r2SCAN predicts that NaLi₂AsO₄ (Pmn2₁) has a C11 of 132 GPa, a C12 of 63.7 GPa, a C13 of 51.8 GPa, a C22 of 82.6 GPa, a C23 of 20.1 GPa and a C33 of 112 GPa.
r2SCAN predicts that Ti₄AlGe₆Si (I4̄m2) has a lightness (L*) of 78, an a* coordinate in CIELAB color space of -1, a b* (CIELAB color) of 0.00 and a C* (CIELAB color) of 1.
r2SCAN with HSE06 band edges predicts that Al on Hf's site in KHfS2F (P21/m) (remark: further charges may be stable) has a (-1/0) charge transition level above the VBM of 0.97 eV and a (-1/0) charge transition level below the CBM of 1.78 eV.
PBEsol+DMFT predicts that Ni6MnBi (R-3m) (2 + 2 superlattice) has a maximum dynamically screened moment of a d shell in the paramagnetic state of 3.562 μB and a max. d-shell μ_inst of 3.716 μB.